- Hg2CdSe2S in Cmc21: GW (G0W0@HSE06) calculated smallest direct gap 0.83 eV, QP weight at the VBM 0.74, Z(CBM) 0.77
- Sc(OH)3 in R-3: hybrid DFT (HSE06) calculated smallest direct gap 7.22 eV, calculated Eg (with SOC) 7.16 eV
- karrooite (MgO5Ti2) in Cmcm: hybrid DFT (HSE06) calculated smallest direct gap 4.53 eV; vs experimental value: band gap 3.6 eV (298 K)
- F6FrInMn in Imma: hybrid DFT (HSE06) calculated smallest direct gap 3.46 eV, calculated Eg (with SOC) 3.41 eV
- Ra2FeWO6 in I4/mmm: hybrid DFT (HSE06) calculated smallest direct gap 2.37 eV, calculated Eg (with SOC) 2.35 eV
- cubic O3PbZr: r2SCANh calculated smallest direct gap 3.52 eV, calculated Eg (with SOC) 3.11 eV, ρ 8.05 g/cm³, energy relative to competing phases 100 meV per atom; vs experimental value: density 7.9826 g/cm³ (cubic perovskite, 520 K, X-ray density from lattice constant)
- A-type Y2O3 in P-3m1: hybrid DFT (HSE06) calculated smallest direct gap 6.03 eV; vs experimental value: Y2O3 (Ia-3): band gap 5.6 eV (approximate)
- TlIn2UCl8 in P2/m: hybrid DFT (HSE06) calculated smallest direct gap 1.21 eV
- Ag2HfO6Te in P-31c: hybrid DFT (HSE06) calculated smallest direct gap 2.79 eV
- C19H15NO4 in P-1: hybrid DFT (HSE06) calculated smallest direct gap 3.68 eV, calculated Eg (with SOC) 3.68 eV
- AlF3 in Cmcm: GW (G0W0@r2SCAN) calculated smallest direct gap 13.64 eV, QP weight at the VBM 0.85, Z(CBM) 0.91; vs experimental value: AlF3 (R-3c): band gap 11.0 eV (approximate value)
- CdMg5S6 in C2/m: hybrid DFT (HSE06) calculated smallest direct gap 3.08 eV, ρ 3.27 g/cm³, energy relative to competing phases 35 meV per atom